Meep, on r2SCAN run on hexagonal HfIr3B4 (No. 176) finished: contrast of the mask's dense lines = 96.3 %, mask's difference in best focus between two pitches = 5.1 nm